Within MN12-SX, CaMoSe4 (space group I41/a) (on the lattice of SrMoSe4) is found to have a calculated direct gap Eg,dir of 1.134 eV.